Calculated properties

With DFT (r2SCAN), we obtain for Hf5Mn4Co (P4/mmm, no. 123) a plasma frequency of 3.32 eV, a rms Fermi velocity of 2.91 ×10⁵ m/s, a resistivity times mean free path of 15.0 ×10⁻¹⁶ Ω m², a lowest plasma frequency of 2.21 eV, a highest plasma frequency of 3.75 eV and a resistivity times mean free path along best axis of 11.7 ×10⁻¹⁶ Ω m².

With DFT (r2SCAN), we obtain for Ni2CoAl (F-43m) a plasma frequency of 6.54 eV, a rms Fermi velocity of 4.59 ×10⁵ m/s, a resistivity times mean free path of 6.96 ×10⁻¹⁶ Ω m² and a spin polarisation of current of 65 %.

Calculations on In2Ta2NbS6 (R32, no. 155) with DFT (r2SCAN) yield a plasma frequency of 2.11 eV, a rms Fermi velocity of 3.93 ×10⁵ m/s, a resistivity times mean free path of 44.1 ×10⁻¹⁶ Ω m², a lowest plasma frequency of 0.48 eV, a highest plasma frequency of 2.56 eV and a resistivity times mean free path along best axis of 30.0 ×10⁻¹⁶ Ω m².

With DFT (r2SCAN), we obtain for Zr6MnRu5 (Immm, no. 71) a plasma frequency of 4.60 eV, a rms Fermi velocity of 7.33 ×10⁵ m/s, a resistivity times mean free path of 17.8 ×10⁻¹⁶ Ω m², a lowest plasma frequency of 4.53 eV, a highest plasma frequency of 4.69 eV and a resistivity times mean free path along best axis of 17.1 ×10⁻¹⁶ Ω m².